| crystal | symmetry | theory | result | experiment |
|---|---|---|---|---|
| Ni2RhIr | I-4m2 | r2SCAN | distance to the convex hull 24 meV atom⁻¹; cohesive energy 5.46 eV per atom; density of states at the Fermi energy 1.12 per eV per atom; γ_band 10.56 mJ/(mol K²); ρ 13.95 g/cm3; E_form (SOC) 0.000 eV per atom | - |
| CH3NH3InI3 | Pm | r2SCAN+rVV10 | distance to the convex hull 48 meV atom⁻¹; cohesive energy 3.20 eV per atom; density of states at the Fermi energy 0.09 per eV per atom; γ_band 2.4 mJ/(mol K²); ρ 3.87 g/cm3; E_form (SOC) -0.400 eV per atom | - |
| NiRhVS4 | Imma | r2SCAN | distance to the convex hull 22 meV atom⁻¹; cohesive energy 4.59 eV per atom; density of states at the Fermi energy 0.55 per eV per atom; γ_band 9.10 mJ/(mol K²); ρ 4.89 g/cm3 | - |
| MgNb5Ru6 | Immm | r2SCAN | distance to the convex hull 38 meV atom⁻¹; cohesive energy 6.28 eV per atom; density of states at the Fermi energy 0.67 per eV per atom; γ_band 19.1 mJ/(mol K²); ρ 9.76 g/cm3 | - |
| La3NiAl3Ge2 | P-62m | r2SCAN | distance to the convex hull 87 meV atom⁻¹; cohesive energy 4.59 eV per atom; density of states at the Fermi energy 0.45 per eV per atom; γ_band 9.45 mJ/(mol K²); ρ 5.81 g/cm3 | - |
| Zr2AsP | P6_3/mmc | r2SCAN | distance to the convex hull 0.0 meV atom⁻¹; cohesive energy 5.91 eV per atom; density of states at the Fermi energy 0.27 per eV per atom; γ_band 2.56 mJ/(mol K²); ρ 6.15 g/cm3 | - |
| ScMg | P4/nmm | r2SCAN | distance to the convex hull 0.0 meV atom⁻¹; cohesive energy 2.91 eV per atom; density of states at the Fermi energy 0.59 per eV per atom; γ_band 2.80 mJ/(mol K²); ρ 2.42 g/cm3 | - |
| Pd5PbSb | P4/mmm | r2SCAN | distance to the convex hull 22 meV atom⁻¹; cohesive energy 4.06 eV per atom; density of states at the Fermi energy 0.39 per eV per atom; γ_band 6.44 mJ/(mol K²); ρ 11.44 g/cm3; E_form (SOC) -0.344 eV per atom | - |
| neptunium diboride (NpB2) | P6/mmm | r2SCAN | distance to the convex hull 0.0 meV atom⁻¹; cohesive energy 6.13 eV per atom; density of states at the Fermi energy 0.59 per eV per atom; γ_band 4.17 mJ/(mol K²); ρ 12.37 g/cm3; E_form (SOC) -0.574 eV per atom | density 12.47 g/cm³ (hexagonal, theoretical density) |
| ScPt5Ge | P4/mmm | r2SCAN | distance to the convex hull 0.0 meV atom⁻¹; cohesive energy 6.06 eV per atom; density of states at the Fermi energy 0.30 per eV per atom; γ_band 4.90 mJ/(mol K²); ρ 16.09 g/cm3; E_form (SOC) -0.830 eV per atom | - |
| V13Mn3 | Amm2 | r2SCAN | distance to the convex hull 30 meV atom⁻¹; cohesive energy 4.45 eV per atom; density of states at the Fermi energy 0.93 per eV per atom; γ_band 35.0 mJ/(mol K²); ρ 6.63 g/cm3 | - |
| Hf2Co3Ni4 | Fmmm | r2SCAN | distance to the convex hull 27 meV atom⁻¹; cohesive energy 5.40 eV per atom; density of states at the Fermi energy 0.70 per eV per atom; γ_band 14.85 mJ/(mol K²); ρ 11.26 g/cm3; E_form (SOC) -0.349 eV per atom | - |
| Ag3BiF8 | P2 | r2SCAN | distance to the convex hull 123 meV atom⁻¹; cohesive energy 3.10 eV per atom; density of states at the Fermi energy 0.06 per eV per atom; γ_band 1.6 mJ/(mol K²); ρ 5.11 g/cm3; E_form (SOC) -1.564 eV per atom | - |
| Bi2Cu2InO4S2 | I4/mmm | r2SCAN+rVV10 | distance to the convex hull 34 meV atom⁻¹; cohesive energy 4.13 eV per atom; density of states at the Fermi energy 0.23 per eV per atom; γ_band 5.9 mJ/(mol K²); ρ 7.76 g/cm3; E_form (SOC) -1.006 eV per atom | - |
| Ca3UHf2N6 | C2/m | r2SCAN | distance to the convex hull 11 meV atom⁻¹; cohesive energy 6.16 eV per atom; density of states at the Fermi energy 0.25 per eV per atom; γ_band 7.1 mJ/(mol K²); ρ 8.16 g/cm3; E_form (SOC) -1.738 eV per atom | - |
| Au3Sb | Pmmn | r2SCAN | distance to the convex hull 88 meV atom⁻¹; cohesive energy 3.14 eV per atom; density of states at the Fermi energy 0.38 per eV per atom; γ_band 3.60 mJ/(mol K²); ρ 14.41 g/cm3; E_form (SOC) 0.072 eV per atom | - |